monoclinic InGa<sub>3</sub>N<sub>4</sub>(010) [wurtzite (11-20)] with a fcc Ag(110) overlayer / r²SCAN+rVV10 (remark: this method failed a lab check: work of separation) / ideal work of separation 1.29 J/m^2
orthorhombic Ru<sub>2</sub>Si(001) with a trigonal Ta<sub>2</sub>C(0001) overlayer, coincidence cell 4 / r²SCAN+rVV10 / ideal work of separation 5.34 J/m^2 / shortest interatomic distance across the interface 2.44 Å / Φ(Ta<sub>2</sub>C) − Φ(Ru<sub>2</sub>Si) 0.342 eV
trigonal SrMg<sub>2</sub>As<sub>2</sub>(10-11) with a tetragonal FePt(101) overlayer / r²SCAN+rVV10 (remark: this method failed a lab check: work of separation) / ideal work of separation 1.27 J/m^2
Pm-3m LaMg(110) on R3m BaTiO3(11-20) / r²SCAN+rVV10 (remark: this method failed a lab check: work of separation) / ideal work of separation 2.45 J/m^2
P63/mmc Ta2AlC(0001) on P213 CoSi(111) / r²SCAN+rVV10 / ideal work of separation 5.22 J/m^2 / shortest interatomic distance across the interface 2.54 Å / Φ(Ta<sub>2</sub>AlC) − Φ(CoSi) 0.01 eV
Fm-3m Pd(100) on Cmcm ZrSi2(021) / r²SCAN+rVV10 / ideal work of separation 4.26 J/m^2 / shortest interatomic distance across the interface 2.21 Å / Φ(Pd) − Φ(ZrSi<sub>2</sub>) 0.31 eV
tetragonal CsN<sub>3</sub>(112) with a trigonal Ag<sub>2</sub>F(01-11) overlayer / r²SCAN+rVV10 (remark: this method failed a lab check: work of separation) / ideal work of separation 0.59 J/m^2
cubic La<sub>2</sub>Hf<sub>2</sub>O<sub>7</sub>(110) with an orthorhombic YAlO<sub>3</sub>(100) overlayer, coincidence cell 2 / r²SCAN+rVV10 / ideal work of separation 1.26 J/m^2 / shortest interatomic distance across the interface 1.96 Å / interfacial dipole 0.533 eV